α-silicon nitride (P31c, #159), As_i | DD-RSH-CAM (remark: further charges may be stable) | emission width at 300 K (electron capture at charge +1): 0.81 eV
lithium tantalum niobium oxide Li4Ta3NbO12 (R3, #146), Eu_Li, at (0, 0, 0), Wyckoff 3a | r2SCAN with HSE06 band edges (remark: further charges may be stable) | emission width at 300 K (hole capture at charge +1): 0.53 eV
indium gallium zinc oxide (R3m, #160), Cr_Ga | r2SCAN with HSE06 band edges | emission width at 300 K (hole capture at charge 0): 0.64 eV
Pr4Na5Si4O16F (I-4, #82), Cl_O, 8g (0.11, 0.38, 0.03) | r2SCAN with HSE06 band edges | emission width at 300 K (hole capture at charge -1): 0.82 eV